DFT results

magnesium copper titanium telluride (MgCu<sub>2</sub>TiTe<sub>4</sub>) (Fmm2) was studied in PBEsol, where its conventional cell volume equals 895.9 Å³, its number of atoms in the cell equals 32 and its volume per atom equals 28.00 Å³.

intermetallic Rh<sub>2</sub>Cu (I4/mcm) was studied in PBE, where its cell volume equals 166.6 Å³ and its number of formula units Z equals 4.

Rb2NaLiO2 (P4/nmm) was studied in r2SCAN, where its cell volume equals 197.9 Å³ and its number of formula units Z equals 2.

Within PBEsol, Ca<sub>4</sub>Al<sub>4</sub>Si<sub>4</sub>H<sub>3</sub> (P3m1) is found to have a unit cell volume of 262.8 Å³, a number of atoms in the cell of 15 and a volume per atom of 17.52 Å³.

Ag5FCl4 (I4/mmm) was studied in PBEsol, where its unit-cell volume equals 408.3 Å³ and its number of atoms in the cell equals 20.

Within r2SCAN, CdSbO2I (P21/m) is found to have a cell volume (10 atoms) of 210.6 Å³ and a volume per atom of 21.06 Å³.

Within r2SCAN+U, potassium nickel trichloride (P6<sub>3</sub>cm) is found to have a volume of the unit cell (Z = 6) of 723.6 Å³.

TiMoC2 (R3m) was studied in r2SCAN, where its cell volume (hexagonal axes) equals 123.2 Å³ and its number of atoms in the cell equals 12.